Computed values

According to vdW-DF-cx, CsNaS (P-6m2, No. 187) has a formation enthalpy of -1.27 eV per atom.

At the r2SCAN meta-GGA level, Ni32B24C (C2) (no spin) shows a formation enthalpy of -0.23 eV per atom.

According to r2SCAN+U+rVV10, Tl$_{2}$NiCl$_{5}$ (P4/mmm, No. 123) has a formation enthalpy of -0.91 eV per atom.

According to DFT (PBEsol), TaCo$_{2}$ (I4/mmm, No. 139) has a formation enthalpy of -0.09 eV per atom.

According to PET-OMat (a learned potential that was trained on PBE), at its own relaxed structure and not DFT's, covellite CuS (P6$_{3}$/mmc, No. 194) has a formation enthalpy of -0.18 eV per atom. Experimentally, it has a formation enthalpy of -53.1 kJ/mol, or -0.275 eV/atom (covellite, 298.15 K).

According to r2SCAN meta-GGA, ZrNbFe$_{4}$ (P-3m1, No. 164) has a formation enthalpy of -0.10 eV per atom.

According to revPBE+D3, K$_{3}$Mo$_{10}$O$_{30}$ (C2/m, No. 12) has a formation enthalpy of -1.88 eV per atom.

According to MS0, ScSe$_{2}$ (P4/nmm, No. 129) (remark: doubtful: it includes the strain energy of another functional's geometry) has a formation enthalpy of -1.37 eV per atom.